Simulation summary

Calculations on ruthenium at the iron position in Zr₃Fe (Cmcm) (substituted fraction x = 1/6) with AM05 yield a DOS within ~0.4 eV of E_F of 1.270 states/eV per atom.
Calculations on TaGa₂Al (I4̄m2) with WC yield a calculated electronic band gap of 0.0 eV.
With an optimally tuned hybrid with spin-orbit coupling, we obtain for BST50 (BaSrTi₂O₆) (Fm3̄m) (r2SCAN-optimized structure) a calculated electronic band gap of 3.5 eV. In experiments on Ba0.5Sr0.5TiO3 (alloy, Pm-3m), the optical gap is 3.96 eV (film).
Calculations on Fe₂Ni₂Ir (Pmma) with r2SCAN meta-GGA yield a density ρ of 11.55 g cm⁻³, a signed distance to the hull of all other phases (positive above) of 81 meV atom⁻¹, a crystal binding energy relative to isolated atoms of 5.23 eV per atom and an electronic DOS g(E_F) of 0.75 per eV per atom.